Calculated properties

1. Co2RhGa3 (P4/mmm): r2SCAN bulk modulus 194 GPa
2. AlTiPt6 (P4/mmm): PBEsol bulk modulus 260 GPa
3. PbFCl-type CaHCl (P4/nmm): r2SCAN bulk modulus 44 GPa
4. Zn3STe2 (P3m1): PET-OMat-S (machine-learned potential) bulk modulus 48 GPa
5. Ga2AlAsSe3 (Cm): r2SCAN bulk modulus 44 GPa
6. TiAgZn2 (Fm-3m): HSE06 bulk modulus 110 GPa
7. AgGeAs (C2): r²SCAN+rVV10 bulk modulus 63 GPa
8. CaYSe2 (R-3m): PBEsol bulk modulus 68 GPa
9. Ca3B2N4 (Pnnm): r2SCAN bulk modulus 93 GPa
10. LaTaSn (P4/nmm): r2SCAN bulk modulus 80 GPa
11. MgSe2O6F2 (P-3): r²SCAN+rVV10 bulk modulus 23 GPa
12. MgCr2O6 (Amm2): r²SCAN+U bulk modulus 67 GPa
13. Mg8Mn3O11 (R-3m): r²SCAN+U bulk modulus 164 GPa
14. SrNbSbO6 (P312): PBEsol bulk modulus 95 GPa
15. Pt2CuAl4 (I4/mmm), constrained to the Co2CuAl4 lattice: PET-OMat-S (machine-learned potential) bulk modulus 204 GPa
16. Co4PdPt (Cm): MACE-MPA-0 (machine-learned potential) bulk modulus 197 GPa
17. BaMg4Ge3 (P4/mmm): r2SCAN bulk modulus 52 GPa
18. LaIr2P (Cmcm): r2SCAN bulk modulus 180 GPa
19. MoF4 (P21/c): r²SCAN+U+rVV10 bulk modulus 33 GPa
20. Rb2BaO2 (P2_1/c): r²SCAN+rVV10 bulk modulus 25 GPa
21. Mg4PdZn3 (P4/mmm): r2SCAN bulk modulus 66 GPa
22. Hf8Zr2NiSb5 (I422): r2SCAN bulk modulus 129 GPa
23. RuO3 (R-3c): r2SCAN bulk modulus 88 GPa
24. BeCd3Se2Te2 (Cmm2): r2SCAN bulk modulus 50 GPa
25. Y2Zn5Ga3 (P-4m2): r2SCAN bulk modulus 86 GPa
26. Y8Si3PS4 (R-3m): r2SCAN bulk modulus 79 GPa
27. Sc2MnFeGe2 (Ibam): r2SCAN bulk modulus 96 GPa
28. CdHg2MgTe4 (I-4): PBEsol bulk modulus 40 GPa
29. Ta6W5Mo (Immm): r2SCAN bulk modulus 254 GPa
30. CrB-type YCo: r2SCAN bulk modulus 70 GPa
31. Hf2Ni6Ga5 (Pm-3): r2SCAN bulk modulus 171 GPa
32. Sr2PdH4 (I4/mmm): LDA bulk modulus 49 GPa